Calculated properties

r²SCAN predicts that CsTi4Ge2Si2Te4 (Cmmm) has a bulk elastic modulus of 43 GPa.